DFT results

HfNiAuAl (space group P$\bar{3}$m1, #164) | DFT (r2SCAN) | interband contribution to ε$_2$ at 3 eV: 17 | interband contribution to ε$_2$ at 5 eV: 9.1
Ba3Ru2Sn7 (space group Cmmm) | DFT (r2SCAN) | average Bader volume of Ba: 27.0 Å³ | average Bader volume of Ru: 23.9 Å³ | average Bader volume of Sn: 30.8 Å³